{"compound": "face-centered cubic palladium", "method": "DFT (LDA)", "volume of the unit cell [Å³]": 56.80, "number of atoms in the cell": 4}
{"compound": "hexagonal YbNiAl", "space_group": "#189", "method": "DFT-PBEsol", "volume of the unit cell (Z = 3) [Å³]": 154.3}
{"compound": "Y4Ir2AgAuC2", "space_group": "I4/mmm", "method": "PET-OMat-S (machine-learned potential)", "volume of the unit cell [Å³]": 389.6, "number of atoms in the cell": 20}
{"compound": "monoclinic NbW2Se6", "space_group": "#8", "method": "GFN1-xTB (tight binding)", "volume of the unit cell [Å³]": 326.1, "number of atoms in the cell": 18}
{"compound": "orthorhombic Al2In2N2PAs", "space_group": "#25", "method": "DFT-PBEsol", "volume of the unit cell [Å³]": 141.0, "number of atoms in the cell": 8}
{"compound": "monoclinic Cu5Si (pentacopper silicide)", "space_group": "#12", "method": "DFT-PBEsol", "volume of the unit cell [Å³]": 137.7, "number of formula units Z": 2, "volume per atom [Å³]": 11.48}
{"compound": "orthorhombic ordered Si0.5Ge0.5O2", "space_group": "#65", "method": "PET-MAD-S 1.6+D3(BJ) (machine-learned potential)", "volume of the unit cell (12 atoms) [Å³]": 101.7}
{"compound": "ZnAlSbTe", "space_group": "R3m", "method": "r2SCAN+rVV10", "volume of the unit cell (hexagonal axes) [Å³]": 344.3, "number of formula units Z": 3}
{"compound": "Mg2AsCl", "space_group": "R-3m", "method": "SevenNet-0 (machine-learned potential)", "volume of the unit cell (hexagonal axes) [Å³]": 260.4, "number of atoms in the cell": 12}
{"compound": "rhombohedral HfNI (hafnium nitride iodide)", "space_group": "#166", "method": "r2SCAN+rVV10", "volume of the unit cell (hexagonal axes, 18 atoms) [Å³]": 370.8}
{"compound": "monoclinic GeAs4Te7", "space_group": "#12", "method": "optB86b-vdW", "volume of the unit cell [Å³]": 701.0, "number of formula units Z": 2, "volume per atom [Å³]": 29.21}
{"compound": "monoclinic Cd2ZnO3", "space_group": "#12", "method": "DFT (r2SCAN)", "volume of the unit cell [Å³]": 321.2, "number of formula units Z": 4}
{"compound": "orthorhombic Li6Cu2In", "space_group": "#71", "method": "DFT (r2SCAN)", "volume of the unit cell [Å³]": 278.3, "number of atoms in the cell": 18, "volume per atom [Å³]": 15.46}
{"compound": "CSi4", "space_group": "Imm2", "method": "DFT (r2SCAN)", "volume of the unit cell (20 atoms) [Å³]": 311.1}
{"compound": "Ti5S8", "space_group": "C2/m", "method": "DFT-PBE", "volume of the unit cell (26 atoms) [Å³]": 474.6, "volume per atom [Å³]": 18.25}
{"compound": "tetragonal ZrAu", "space_group": "#123", "method": "DFT-PBEsol", "volume of the unit cell (Z = 1) [Å³]": 37.91}
{"compound": "Y2LiSn", "space_group": "P4/mmm", "method": "PET-OMAD-S (machine-learned potential)", "volume of the unit cell [Å³]": 97.60, "number of formula units Z": 1}
{"compound": "tetragonal Fe2NiB", "space_group": "#82", "method": "DFT (r2SCAN)", "volume of the unit cell [Å³]": 308.8, "number of atoms in the cell": 32}
{"compound": "cubic MnFeNiAl", "space_group": "#216", "method": "DFT-PBEsol", "volume of the unit cell [Å³]": 181.3, "number of formula units Z": 4}
{"compound": "monoclinic EuGa2O(BO3)2", "space_group": "#5", "method": "DFT (r2SCAN)", "volume of the unit cell [Å³]": 340.3, "number of atoms in the cell": 24, "volume per atom [Å³]": 14.18}
{"compound": "rhombohedral MgHg3S2Se2", "space_group": "#160", "method": "DFT (LDA)", "volume of the unit cell (hexagonal axes) [Å³]": 613.3, "number of formula units Z": 3}
{"compound": "triclinic Mo2O5(SO4)", "space_group": "#2", "method": "HSE06+D3", "volume of the unit cell [Å³]": 305.0, "number of formula units Z": 2}
{"compound": "monoclinic Mg7CdWO4(SO4)7", "space_group": "#8", "method": "r2SCAN0", "volume of the unit cell (96 atoms) [Å³]": 1095}
{"compound": "triclinic CsK3Sn2Cl8", "space_group": "#1", "method": "r2SCAN+rVV10", "volume of the unit cell [Å³]": 422.0, "number of formula units Z": 1}